Computed values

formula  space group  method  result
Li2PaNpO6  R-3, No. 148  DFT (r2SCAN)  average partial charge on lithium by Bader partitioning 0.90 e; average partial charge on protactinium by Bader partitioning 3.00 e; average partial charge on neptunium by Bader partitioning 2.71 e; average partial charge on oxygen by Bader partitioning -1.25 e
C17H10N4O5  C2/c, No. 15  r2SCAN+rVV10  average partial charge on carbon by Bader partitioning 0.37 e; average partial charge on hydrogen by Bader partitioning 0.31 e; average partial charge on oxygen by Bader partitioning -1.23 e; average partial charge on nitrogen by Bader partitioning -0.81 e
C26H34Br2N2  P-1, No. 2  r2SCAN+rVV10  average partial charge on carbon by Bader partitioning 0.05 e; average partial charge on hydrogen by Bader partitioning 0.03 e; average partial charge on nitrogen by Bader partitioning -1.08 e; average partial charge on bromine by Bader partitioning -0.11 e
Hf3Ni3PdAs4  Pm, No. 6  DFT (r2SCAN)  average partial charge on hafnium by Bader partitioning 1.69 e; average partial charge on nickel by Bader partitioning -0.20 e; average partial charge on palladium by Bader partitioning -0.61 e; average partial charge on arsenic by Bader partitioning -0.96 e
Tl4CePu3O12  C2/m  r2SCAN+U  average partial charge on thallium by Bader partitioning 0.76 e; average partial charge on cerium by Bader partitioning 2.41 e; average partial charge on plutonium by Bader partitioning 2.66 e; average partial charge on oxygen by Bader partitioning -1.12 e
NbZn3Ga3  R-3m, No. 166  DFT (r2SCAN)  average partial charge on niobium by Bader partitioning 0.73 e; average partial charge on zinc by Bader partitioning -0.07 e; average partial charge on gallium by Bader partitioning -0.17 e
Zr2SeS2  C2/c, No. 15  DFT (r2SCAN)  average partial charge on zirconium by Bader partitioning 1.90 e; average partial charge on selenium by Bader partitioning -1.17 e; average partial charge on sulfur by Bader partitioning -1.32 e
Sr2MgPd3Zn4  P-4m2, No. 115  DFT (r2SCAN)  average partial charge on strontium by Bader partitioning 1.38 e; average partial charge on magnesium by Bader partitioning 1.41 e; average partial charge on palladium by Bader partitioning -1.09 e; average partial charge on zinc by Bader partitioning -0.22 e
Li3Co(CO3)(PO4)  P21/m, No. 11  r2SCAN+U  average partial charge on lithium by Bader partitioning 0.91 e; average partial charge on cobalt by Bader partitioning 1.45 e; average partial charge on carbon by Bader partitioning 2.35 e; average partial charge on phosphorus by Bader partitioning 3.87 e; average partial charge on oxygen by Bader partitioning -1.49 e
La8Sb3Te4S  R-3m, No. 166  r2SCAN+rVV10  average partial charge on lanthanum by Bader partitioning 1.54 e; average partial charge on antimony by Bader partitioning -1.72 e; average partial charge on tellurium by Bader partitioning -1.40 e; average partial charge on sulfur by Bader partitioning -1.58 e
Y2ZrNbN4  P2/m  DFT (r2SCAN)  average partial charge on yttrium by Bader partitioning 1.82 e; average partial charge on zirconium by Bader partitioning 2.11 e; average partial charge on niobium by Bader partitioning 1.90 e; average partial charge on nitrogen by Bader partitioning -1.91 e
tin(II) carbonate (SnCO3)  Pnma, No. 62  DFT (r2SCAN)  average partial charge on tin by Bader partitioning 1.51 e; average partial charge on carbon by Bader partitioning 2.34 e; average partial charge on oxygen by Bader partitioning -1.28 e
C13H9N3O2  P21, No. 4  r2SCAN+rVV10  average partial charge on carbon by Bader partitioning 0.11 e; average partial charge on hydrogen by Bader partitioning 0.09 e; average partial charge on oxygen by Bader partitioning -0.48 e; average partial charge on nitrogen by Bader partitioning -0.43 e
SrScNpO6  P-31c, No. 163  DFT (r2SCAN)  average partial charge on strontium by Bader partitioning 1.70 e; average partial charge on scandium by Bader partitioning 2.09 e; average partial charge on neptunium by Bader partitioning 2.90 e; average partial charge on oxygen by Bader partitioning -1.12 e
Y5Ru  P4/mmm, No. 123  DFT (r2SCAN)  average partial charge on ruthenium by Bader partitioning -2.35 e
C10H18N4O4S3  P-1, No. 2  r2SCAN+rVV10  average partial charge on carbon by Bader partitioning 0.55 e; average partial charge on hydrogen by Bader partitioning 0.07 e; average partial charge on oxygen by Bader partitioning -1.04 e; average partial charge on nitrogen by Bader partitioning -0.98 e; average partial charge on sulfur by Bader partitioning 0.43 e
Rb7AuO2I2  Imm2  r2SCAN+rVV10  average partial charge on rubidium by Bader partitioning 0.78 e; average partial charge on gold by Bader partitioning -0.82 e; average partial charge on oxygen by Bader partitioning -1.49 e; average partial charge on iodine by Bader partitioning -0.82 e
K2TlUTe4  P2/m, No. 10  r2SCAN+rVV10  average partial charge on potassium by Bader partitioning 0.79 e; average partial charge on thallium by Bader partitioning 0.47 e; average partial charge on uranium by Bader partitioning 1.78 e; average partial charge on tellurium by Bader partitioning -0.96 e
holmium pyrogermanate (Ho2Ge2O7)  P41212, No. 92  DFT (r2SCAN)  average partial charge on holmium by Bader partitioning 2.26 e; average partial charge on germanium by Bader partitioning 2.48 e; average partial charge on oxygen by Bader partitioning -1.35 e
Sc6Fe2Al  Immm  DFT (r2SCAN)  average partial charge on scandium by Bader partitioning 1.14 e; average partial charge on iron by Bader partitioning -2.21 e; average partial charge on aluminum by Bader partitioning -2.43 e
SrCo2Si  P63/mmc, No. 194  DFT (r2SCAN)  average partial charge on strontium by Bader partitioning 1.34 e; average partial charge on cobalt by Bader partitioning -0.40 e; average partial charge on silicon by Bader partitioning -0.54 e
ordered W0.5Mo0.5  Cmmm, No. 65  DFT (r2SCAN)  average partial charge on tungsten by Bader partitioning -0.11 e; average partial charge on molybdenum by Bader partitioning 0.11 e
CsTlAgBr3  P21/m, No. 11  r2SCAN+rVV10  average partial charge on cesium by Bader partitioning 0.83 e; average partial charge on thallium by Bader partitioning 0.68 e; average partial charge on silver by Bader partitioning 0.44 e; average partial charge on bromine by Bader partitioning -0.65 e
CsRbVSe3  C2/m, No. 12  r2SCAN+rVV10  average partial charge on cesium by Bader partitioning 0.80 e; average partial charge on rubidium by Bader partitioning 0.82 e; average partial charge on vanadium by Bader partitioning 1.38 e; average partial charge on selenium by Bader partitioning -1.00 e